* ScPdSi (P31m): r2SCAN+SOC density of electronic states g(E) within roughly 0.4 eV on either side of the Fermi level 0.494 states/eV per atom
* Ni$_{4}$AuIn (F-43m), tin substitutional on gold (Sn$_\text{Au}$), site fraction 1/4: HISS (remark: not the ground state; doubtful) density of electronic states g(E) within roughly 0.4 eV on either side of the Fermi level 0.543 states/eV per atom
* HfCo$_{2}$ (Fd-3m), nickel substitutional on cobalt (Ni$_\text{Co}$), site fraction 1/16: DFT-PBEsol density of electronic states g(E) within roughly 0.4 eV on either side of the Fermi level 1.265 states/eV per atom, DOS spin polarization near E$_{F}$ -15.52 %, highest spin magnetic moment among all atomic sites 0.381 μB
* HfZrAg2Sn4 (P4mm): MVS density of electronic states g(E) within roughly 0.4 eV on either side of the Fermi level 0.402 states/eV per atom
* NiAu$_{2}$Zn (P4/mmm), neutral interstitial nitrogen atom (N$_\text{i}$), 32-atom host supercell: DFT-PBEsol density of electronic states g(E) within roughly 0.4 eV on either side of the Fermi level 0.419 states/eV per atom
* Hf$_{2}$TaNbC$_{4}$ (I4/mmm), chlorine substitutional on carbon (Cl$_\text{C}$) (next to 4 Hf, 1 Nb and 1 Ta), site fraction 1/16: BLYP density of electronic states g(E) within roughly 0.4 eV on either side of the Fermi level 0.285 states/eV per atom
* YZn2Al2 (I4/mmm), neutral Al vacancy, 25-atom cell: hybrid DFT (HSE06) density of electronic states g(E) within roughly 0.4 eV on either side of the Fermi level 0.296 states/eV per atom
* Sc$_{3}$CuZn$_{2}$CdSi$_{2}$ (Amm2): DFT (r2SCAN) density of electronic states g(E) within roughly 0.4 eV on either side of the Fermi level 0.306 states/eV per atom, energy of mixing ΔE$_{mix}$ (reference states: Sc$_{3}$CuZn$_{3}$Si$_{2}$ and Sc$_{3}$CuCd$_{3}$Si$_{2}$, both in space group P-62m) 5.468 meV atom⁻¹
* Y$_{8}$Ge$_{5}$S (I-4), neutral germanium vacancy defect (Vac$_\text{Ge}$) (site 1 of 2), 28-atom host supercell: hybrid DFT (HSE06) density of electronic states g(E) within roughly 0.4 eV on either side of the Fermi level 0.660 states/eV per atom
* Sr$_{2}$Ag$_{2}$AsBi (P3m1): DFT (LDA) density of electronic states g(E) within roughly 0.4 eV on either side of the Fermi level 0.124 states/eV per atom
* IrRhCuSi (F-43m), manganese substitutional on copper (Mn$_\text{Cu}$), site fraction 1/8: DFT (LDA) density of electronic states g(E) within roughly 0.4 eV on either side of the Fermi level 0.411 states/eV per atom, DOS spin polarization near E$_{F}$ 8.40 %, net spin magnetization integrated over the cell 4.263 μB, highest spin magnetic moment among all atomic sites 3.334 μB
* Au$_{6}$Pd$_{2}$Sn$_{3}$Sb (Pmm2): vdW-DF-cx density of electronic states g(E) within roughly 0.4 eV on either side of the Fermi level 0.437 states/eV per atom
* cubic Laves phase TaCr$_{2}$: MS-PBEl density of electronic states g(E) within roughly 0.4 eV on either side of the Fermi level 0.964 states/eV per atom
* Ag$_{2}$RhBr$_{6}$ (P-31m), neutral interstitial oxygen atom (O$_\text{i}$), 27-atom host supercell: OFR2 density of electronic states g(E) within roughly 0.4 eV on either side of the Fermi level 0.734 states/eV per atom
* Nb3Au (Pm-3n), As substituting for Nb, 1 in 24: DFT (r2SCAN) density of electronic states g(E) within roughly 0.4 eV on either side of the Fermi level 1.007 states/eV per atom
* La$_{2}$Pd$_{4}$ZnAl$_{3}$ (C222): hybrid DFT (HSE06) (remark: doubtful: it relaxed to a cell whose proportions differ from the given one's by over 8%) density of electronic states g(E) within roughly 0.4 eV on either side of the Fermi level 0.457 states/eV per atom
* BaPtSn2Si (I4mm): optB86b-vdW density of electronic states g(E) within roughly 0.4 eV on either side of the Fermi level 0.326 states/eV per atom, energy of mixing ΔE$_{mix}$ (reference states: BaPtSn$_{3}$ and BaPtSi$_{3}$, both in space group I4mm) 19.04 meV atom⁻¹
* ordered Fe$_{3}$Si$_{0.5}$Ge$_{0.5}$ (Pm-3), (1+1) SL: DFT (LDA) density of electronic states g(E) within roughly 0.4 eV on either side of the Fermi level 0.926 states/eV per atom, DOS spin polarization near E$_{F}$ 6.12 %, Voigt–Reuss–Hill shear modulus 99.13 GPa, isotropic Young's modulus in the Voigt–Reuss–Hill (VRH) scheme 257.9 GPa, highest zone-center phonon frequency of the computed cell 401.6 cm^-1, highest spin magnetic moment among all atomic sites 1.912 μB
* Ag2Zn5Al (I4/mmm), Li substituting for Zn (next to 4 Ag, 2 Al and 6 Zn), 1 in 20: OFR2 density of electronic states g(E) within roughly 0.4 eV on either side of the Fermi level 0.281 states/eV per atom
* ZrNbW$_{4}$Cr$_{2}$N$_{4}$ (I4mm), uniaxially strained by +2.4% along [001]: DFT (LDA) density of electronic states g(E) within roughly 0.4 eV on either side of the Fermi level 0.388 states/eV per atom
* L12 Ni$_{3}$Si, iridium substitutional on nickel (Ir$_\text{Ni}$), site fraction 1/24: DFT (r2SCAN) density of electronic states g(E) within roughly 0.4 eV on either side of the Fermi level 0.637 states/eV per atom
* ReMoB$_{2}$ (I-4m2), (1+1) SL: DFT (LDA) density of electronic states g(E) within roughly 0.4 eV on either side of the Fermi level 0.459 states/eV per atom
* Ru$_{5}$Si (P2/m): DFT-PBEsol density of electronic states g(E) within roughly 0.4 eV on either side of the Fermi level 1.035 states/eV per atom
* LaWN$_{2}$ (P4/mmm): HISS density of electronic states g(E) within roughly 0.4 eV on either side of the Fermi level 0.252 states/eV per atom